DFT results

HSE06 run on Ag2GaS4Y (I-4) finished: unit cell volume = 389.8 Å³, number of formula units Z = 2, volume per atom = 24.36 Å³
r²SCAN run on Hg5S2Te4Zn (P3m1) finished: unit cell volume (12 atoms) = 373.3 Å³
PBE run on TiPtSi2 (Pmn21) finished: unit cell volume = 116.9 Å³, number of formula units Z = 2
r2SCAN+U run on MgMnO2 (R-3m) finished: unit cell volume (hexagonal axes, 12 atoms) = 121.7 Å³